- rhombohedral Ni₂PtGe₄ [R3̄m, no. 166]: HSE06 hybrid DFT (remark: without LO-TO splitting) maximum zone-center phonon frequency (no LO-TO splitting) 265 cm-1
- Rb2TlAuH6 [Fm-3m]: DFT (PBEsol) (remark: without LO-TO splitting) maximum zone-center phonon frequency (no LO-TO splitting) 1283 cm-1
- CoSO4 [Pnma]: r2SCAN+U (remark: without LO-TO splitting) maximum zone-center phonon frequency (no LO-TO splitting) 1216 cm-1
- tetragonal Ta₂CuO₆ [P4̄2₁m, no. 113]: SevenNet-l3i5 (machine-learned potential) (remark: without LO-TO splitting) maximum zone-center phonon frequency (no LO-TO splitting) 866 cm-1
- hexagonal PbAuLa [P6₃mc, no. 186], +0.75% shear strain between [1-100] and [0001]: DFT (PBEsol) (remark: without LO-TO splitting) maximum zone-center phonon frequency (no LO-TO splitting) 137 cm-1
- monoclinic AlZnAgSe₃ [Cm, no. 8]: r2SCAN meta-GGA (remark: without LO-TO splitting) maximum zone-center phonon frequency (no LO-TO splitting) 386 cm-1
- matlockite-type BiOI: r2SCAN+rVV10 (remark: without LO-TO splitting) maximum zone-center phonon frequency (no LO-TO splitting) 448 cm-1
- monoclinic TaScO₄ [C2/c, no. 15]: DFT (PBEsol) (remark: without LO-TO splitting) maximum zone-center phonon frequency (no LO-TO splitting) 804 cm-1
- tetragonal W₃Nb₂Zr [P4/mmm, no. 123]: PET-MAD-S 1.6 (machine-learned potential) (remark: without LO-TO splitting) maximum zone-center phonon frequency (no LO-TO splitting) 222 cm-1
- orthorhombic ThSr₂S₄ [Cmmm, no. 65]: SevenNet-l3i5 (machine-learned potential) (remark: without LO-TO splitting) maximum zone-center phonon frequency (no LO-TO splitting) 268 cm-1
- cubic Al₂RhNi [Fm3̄m, no. 225]: HSE06 hybrid DFT (remark: without LO-TO splitting) maximum zone-center phonon frequency (no LO-TO splitting) 334 cm-1
- tetragonal NiTaGe₂ [P4/mmm, no. 123]: DFT (PBEsol) (remark: without LO-TO splitting) maximum zone-center phonon frequency (no LO-TO splitting) 198 cm-1
- tetragonal PbCsBr₃ [I4/mcm, no. 140], +1.6% biaxial strain in the (110) plane: DFT (PBEsol) (remark: without LO-TO splitting) maximum zone-center phonon frequency (no LO-TO splitting) 151 cm-1
- rhombohedral SnNiF₆ [R3̄, no. 148]: r2SCAN+U (remark: without LO-TO splitting) maximum zone-center phonon frequency (no LO-TO splitting) 618 cm-1
- tetragonal Zn₂SnMgTe₄ [I4̄, no. 82]: DFT (PBEsol) (remark: without LO-TO splitting) maximum zone-center phonon frequency (no LO-TO splitting) 230 cm-1
- Sc2N [P-3m1]: r2SCAN meta-GGA (remark: without LO-TO splitting) maximum zone-center phonon frequency (no LO-TO splitting) 452 cm-1
- Hg6S3Se2Te [R3m]: r2SCAN meta-GGA (remark: without LO-TO splitting) maximum zone-center phonon frequency (no LO-TO splitting) 269 cm-1
- rhombohedral CdAt₂ [R3̄m, no. 166]: DFT-LDA (remark: without LO-TO splitting) maximum zone-center phonon frequency (no LO-TO splitting) 139 cm-1
- rhombohedral SnBaS₃ [R3̄c, no. 167]: PBEsol+D3 (remark: without LO-TO splitting) maximum zone-center phonon frequency (no LO-TO splitting) 341 cm-1
- tetragonal RuV₂ [I4/mmm, no. 139]: r2SCAN meta-GGA (remark: without LO-TO splitting) maximum zone-center phonon frequency (no LO-TO splitting) 368 cm-1
- cubic Cu₄PtNb [F4̄3m, no. 216], +1.6% biaxial strain in the (110) plane: r2SCAN meta-GGA (remark: without LO-TO splitting) maximum zone-center phonon frequency (no LO-TO splitting) 369 cm-1
- tetragonal SnPd₅Se₂ [I4/mmm, no. 139]: rVV10 (remark: without LO-TO splitting) maximum zone-center phonon frequency (no LO-TO splitting) 205 cm-1
- tetragonal PdFe [I4₁/amd, no. 141], +1% biaxial strain in the (001) plane: MEAM (force field) (remark: without LO-TO splitting) maximum zone-center phonon frequency (no LO-TO splitting) 205 cm-1
- ZrPt2 [Immm]: HSE06 hybrid DFT (remark: without LO-TO splitting) maximum zone-center phonon frequency (no LO-TO splitting) 165 cm-1
- tetragonal Sn₂PdFeNb₂ [I4̄2d, no. 122]: r2SCAN meta-GGA (remark: without LO-TO splitting) maximum zone-center phonon frequency (no LO-TO splitting) 267 cm-1
- trigonal Zn₂SeS [P3m1, no. 156]: r2SCAN meta-GGA (remark: without LO-TO splitting) maximum zone-center phonon frequency (no LO-TO splitting) 302 cm-1
- hexagonal GaFe₆Ge [P6̄m2, no. 187]: DFT (PBEsol) (remark: without LO-TO splitting) maximum zone-center phonon frequency (no LO-TO splitting) 300 cm-1
- cubic Sr₃GeS [Pm3̄m, no. 221]: DFT (PBEsol) (remark: without LO-TO splitting) maximum zone-center phonon frequency (no LO-TO splitting) 302 cm-1
- tetragonal BiPb₂Sr [P4/mmm, no. 123]: PET-OMat-S (machine-learned potential) (remark: without LO-TO splitting) maximum zone-center phonon frequency (no LO-TO splitting) 112 cm-1
- monoclinic SrGeTa₂O₈ [C2/m, no. 12], on the lattice of SrGeV2O8: DFT (PBEsol) (remark: without LO-TO splitting) maximum zone-center phonon frequency (no LO-TO splitting) 917 cm-1
- tetragonal Ga₂Te₅ [I4/m, no. 87]: DFT-LDA (remark: without LO-TO splitting) maximum zone-center phonon frequency (no LO-TO splitting) 232 cm-1
- CdAlSbTe [Pmn21]: HSE06 hybrid DFT (remark: without LO-TO splitting) maximum zone-center phonon frequency (no LO-TO splitting) 329 cm-1